Calculations on a neutral missing N atom in Zr2MgLi2N4 (#166) with r2SCAN with the RPA's correction yield a formation energy of a neutral N vacancy including the random phase approximation correction of 4.00 eV.

Calculations on a La2Sn2O7(100) [Fd-3m]/Cu2ZnSnS4(001) [I-4] stack with r2SCAN+rVV10 yield a minimum atom–atom distance between film and substrate of 2.00 Å.

Calculations on Ba2Sb2O7 (#74) (temp. 600 K) with r²SCAN yield a median MFP of heat-carrying phonons of 3.9 nm, a median vg of heat-carrying phonons of 2.2 km/s and a median phonon scattering time for heat-carrying modes of 2.2 ps.

Calculations on Al3NiSc2 (#194) with r²SCAN yield an avg. Bader charge (Sc) of 1.40 e, an avg. Bader charge (Ni) of -2.41 e and an avg. Bader charge (Al) of -0.13 e.

With PET-OMAD-S (machine-learned potential), we obtain for the Au2CuTe4(001) surface (#12) (12.1 Å thick) a surface energy of 0.20 J/m2.

With r²SCAN, we obtain for Al3CuNd (#107) (remark: metallic, and in good metals electrons carry most of the heat) an electronic part of the thermal conductivity at 300 K derived from the electrical resistivity via the W–F law of 62 W m⁻¹ K⁻¹, a Pugh's ratio B/G of 1.54, a longitudinal sound velocity of 5.77 km/s, a transverse acoustic velocity of 3.40 km/s, a Debye sound velocity vD of 3.77 km/s, a Debye characteristic temperature of 421 K and an amorphous limit of the lattice thermal conductivity of 0.99 W m⁻¹ K⁻¹.

Calculations on electron carriers in TaBaO2N (#123) with HSE06 + spin-orbit coupling yield a Seebeck coefficient S at T = 300 K and doping concentration 1e+18 cm⁻³ of -413 μV/K, a Seebeck coefficient S at T = 300 K and doping concentration 1e+19 cm⁻³ of -234 μV/K, a Seebeck coefficient S at T = 300 K and doping concentration 1e+20 cm⁻³ of -108 μV/K and a Seebeck coefficient S at T = 300 K and doping concentration 1e+21 cm⁻³ of -41 μV/K.

Calculations on BaLaPt2Sb2 (P-3m1) with r2SCAN+rVV10 yield a Ba 5p PDOS per atom integrated over occupied states of 6.0, a mean energy of the filled barium 5p states measured from the Fermi level of -13.42 eV, a La 5d PDOS per atom integrated over occupied states of 1.9, a mean energy of the filled lanthanum 5d states measured from the Fermi level of -2.63 eV, a La 4f PDOS per atom integrated over occupied states of 0.2 and a mean energy of the filled lanthanum 4f states measured from the Fermi level of -1.69 eV.

Calculations on a Hf-on-La antisite in pyrochlore Hf2La2O7 with r2SCAN with HSE06 band edges yield a (+/0) charge transition level above the VBM of 4.84 eV, a (+/0) charge transition level below the CBM of 1.14 eV, a (0/2-) charge transition level above the VBM of 5.07 eV and a (2-/3-) charge transition level above the VBM of 5.46 eV.

With r²SCAN, we obtain for PbCuHo (#186) a dNN(Cu–Pb) of 2.73 Å and a dNN(Ho–Cu) of 2.90 Å.

With r2SCAN+rVV10, we obtain for C7H7CuINO (#19) a splitting of the top two valence bands of 0.00 eV.

Calculations on TiSc2CaO6 (#146) with r²SCAN yield a C11 of 304 GPa, a C12 of 148 GPa, a C13 of 103 GPa, a C33 of 249 GPa, a C44 of 73.0 GPa and a C14 of 9.7 GPa.

With r2SCAN+rVV10, we obtain for SbOF3 (#63) an intralayer electron effective mass of 0.45 m_e, an electron DOS mass mde of 0.56 m_e, a NC (300 K) of 1.1e+19 per cm³, a ΔE to next CB of 4.87 eV, a hole effective mass of 2.1 m_e and an in-plane mh* of 1.4 m_e.

Calculations on Pt6UY (#123) with r²SCAN yield a mean Bader atomic volume of yttrium of 12.4 Å3, a mean Bader atomic volume of uranium of 16.3 Å3 and a mean Bader atomic volume of platinum of 18.5 Å3.

With r²SCAN, we obtain for BaPt4Ge12 (Im-3) a L* of 73, a CIELAB a* of 1, a b* (CIELAB color) of -6 and a C* (CIELAB color) of 6.

Calculations on Rh2WTi3 (#123) with r²SCAN yield a density of states at the Fermi level with spin-orbit coupling of 0.61 per eV per atom and an E_coh (SOC) of 5.93 eV atom⁻¹.